According to MACE-MPA-0 (machine-learned potential), Nb₃Co (Pm3̄n, cubic) has a cell volume (Z = 2) of 129.8 Å³.

According to r2SCAN+rVV10, Mg₄Hg₃F₁₂ (R3, rhombohedral) has a cell volume (hexagonal axes, 57 atoms) of 867.5 Å³ and a volume per atom of 15.22 Å³.

According to r2SCAN, FeNi₃C (Pm3̄m, cubic) has a cell volume (Z = 1) of 52.25 Å³.

According to r2SCAN, SrCuS₂ (P4/mmm, tetragonal) has a volume of the conventional unit cell of 87.55 Å³ and a number of atoms in the cell of 4.

According to PBEsol, Ir₂CuAl (P4/mmm, tetragonal) has a cell volume (4 atoms) of 52.15 Å³ and a volume per atom of 13.04 Å³.

According to MACE-MPA-0 (machine-learned potential), ScInN2 (R3m) has a cell volume V (hexagonal axes) of 369.7 Å³ and a number of atoms in the cell of 24.

At the r2SCAN+U level, TiGe2O6 (Pnnm) shows a unit-cell volume of 174.6 Å³ and a number of formula units Z of 2.

According to r2SCAN, CaCu₄Au (F4̄3m, cubic) has a cell volume (Z = 4) of 355.4 Å³.

At the PET-OMAD-S (machine-learned potential) level, GaC (P63/mmc) shows a cell volume (Z = 2) of 49.63 Å³.

At the PET-OMat-S (machine-learned potential) level, Ti₃Fe₃CN₅ (P3m1, trigonal) shows a unit cell volume (Z = 1) of 107.5 Å³.

According to r2SCAN, Ti3Al (Pmmn) has a unit cell volume of 133.6 Å³ and a number of atoms in the cell of 8.

According to PBEsol, EuAgNiP₂ (I4̄m2, tetragonal) has a volume of the conventional unit cell (10 atoms) of 161.3 Å³ and a volume per atom of 16.13 Å³.

According to r2SCAN+rVV10, Ba₂ZnAs₂ (Ibam, orthorhombic) has a volume of the conventional unit cell (Z = 4) of 604.2 Å³.

At the PBEsol level, Ti₄InBiN₂ (P6̄m2, hexagonal) shows a unit cell volume (8 atoms) of 117.3 Å³.

According to r2SCAN+D3(BJ), beta-tetrabromogermane has a volume of the conventional unit cell of 684.4 Å³, a number of formula units Z of 4 and a volume per atom of 34.22 Å³.

According to r2SCAN+SOC, calcium iridate (P6₃22, hexagonal) has a unit-cell volume of 135.5 Å³, a number of atoms in the cell of 10 and a volume per atom of 13.55 Å³.

At the HSE06 level, CsZnInBr4Cl2 (C2) shows a unit cell volume (Z = 2) of 645.1 Å³.

According to r2SCAN+U, HfTi₂O₅ (Cc, monoclinic) has a volume of the unit cell of 364.2 Å³ and a number of atoms in the cell of 32.

At the PBEsol level, K2LiP (Cmcm) shows a unit-cell volume of 432.2 Å³, a number of formula units Z of 4 and a volume per atom of 27.01 Å³.

At the HSE06 level, strontium yttrium tantalate (P2₁/c, monoclinic) shows a volume of the conventional unit cell (20 atoms) of 280.6 Å³ and a volume per atom of 14.03 Å³.

At the r2SCAN level, Ti2AlC MAX phase (P63/mmc) shows a unit cell volume of 111.0 Å³ and a number of atoms in the cell of 8.

According to WC, Hf₂Nb₂CN₃ (P3̄m1, trigonal) has a cell volume V (8 atoms) of 89.90 Å³.

At the PBEsol level, yttrium orthotantalate (I4̄m2, tetragonal) shows a volume of the conventional unit cell of 174.0 Å³ and a number of formula units Z of 2.

At the PBEsol level, InGa₂As₂Sb (I4̄m2, tetragonal) shows a unit-cell volume (12 atoms) of 317.7 Å³.

At the PBE level, TaNbAsP (Imm2) shows a unit cell volume of 134.4 Å³ and a number of formula units Z of 2.

According to rVV10, palladium diselenide (P2₁/c, monoclinic) has a unit-cell volume of 136.7 Å³, a number of atoms in the cell of 6 and a volume per atom of 22.78 Å³.

According to r2SCAN, β-cobalt metal has a unit cell volume (4 atoms) of 43.29 Å³.

At the r2SCAN+rVV10 level, Ga3Cl7 (Pna21) shows a unit cell volume (Z = 4) of 1055 Å³.

According to PBE, WMoO6 (Cmm2) has a unit cell volume of 461.4 Å³, a number of formula units Z of 4 and a volume per atom of 14.42 Å³.

At the r2SCAN+D4 level, Ga₄Ge₃SiSe₄ (R3̄m, rhombohedral) shows a unit cell volume (hexagonal axes) of 1722 Å³ and a number of formula units Z of 6.

At the r2SCAN level, K₂LiVO₄ (P2₁/m, monoclinic) shows a unit cell volume (Z = 2) of 234.1 Å³.

At the LDA level, NbSn₃S₈ (Pm, monoclinic) shows a volume of the conventional unit cell (Z = 1) of 253.3 Å³ and a volume per atom of 21.11 Å³.